Calculated properties

We ran r²SCAN+rVV10 on monoclinic Rb3SnBiSb2 (space group No. 8) and found that its unit-cell volume is 577.1 Å³ and its number of formula units Z is 2. We ran r2SCAN on ThC4 (space group P-3m1) and found that its unit-cell volume is 137.9 Å³ and its number of atoms in the cell is 10. When tetragonal Ag5ZnAs (space group No. 123) is calculated with r2SCAN, the unit-cell volume (7 atoms) is 127.8 Å³. We ran r2SCAN on monoclinic Rb2NaInI4 (space group No. 10) and found that its unit-cell volume is 355.4 Å³, its number of formula units Z is 1 and its volume per atom is 44.43 Å³. We ran r²SCAN+D4 on trigonal SrBi2O6 (space group No. 162) and found that its unit-cell volume (Z = 1) is 142.7 Å³. When orthorhombic Sr4TaNbN2O6 (space group No. 38) is calculated with r2SCAN, the unit-cell volume is 415.5 Å³ and the number of formula units Z is 2. We ran SevenNet-l3i5+D3(BJ) (machine-learned potential) on MgZn3Se4 (space group Cm) and found that its unit-cell volume is 377.4 Å³, its number of formula units Z is 2 and its volume per atom is 23.59 Å³. When trigonal CsLiZnF6 (space group No. 163) is calculated with PBEsol, the unit-cell volume (18 atoms) is 289.8 Å³. When B2 RuAl (space group No. 221) is calculated with PBEsol, the unit-cell volume (Z = 1) is 26.46 Å³. When Tl4ZnHgSn2S8 (space group P2) is calculated with PBEsol, the unit-cell volume is 420.2 Å³ and the number of formula units Z is 1. We ran r2SCAN on BaZn2S3 (space group Pmmm) and found that its unit-cell volume (Z = 1) is 134.3 Å³. We ran SevenNet-l3i5 (machine-learned potential) on ZnTe (space group F-43m) and found that its unit-cell volume is 236.7 Å³, its number of atoms in the cell is 8 and its volume per atom is 29.59 Å³. When K3Au3Sb2 (space group R-3m) is calculated with PBE, the unit-cell volume (hexagonal axes) is 763.0 Å³ and the number of atoms in the cell is 24. We ran PET-MAD-S 1.6 (machine-learned potential) on monoclinic In2Ga3AlAs6 (space group No. 8) and found that its unit-cell volume (24 atoms) is 592.2 Å³. We ran r2SCAN on tetragonal La5InSn2 (space group No. 140) and found that its unit-cell volume (32 atoms) is 1059 Å³ and its volume per atom is 33.09 Å³. We ran HSE06 on orthorhombic MgCdGe2P4 (space group No. 17) and found that its unit-cell volume is 355.8 Å³ and its number of formula units Z is 2.